Simulation summary

* Hf2Ti3Si4 (P2_1/c), He in an interstitial position: r2SCAN (remark: in a cell of 18 atoms) binding energy for single-He insertion -2.81 eV, relaxation volume Ω_rel of an interstitial helium atom 5.1 Å^3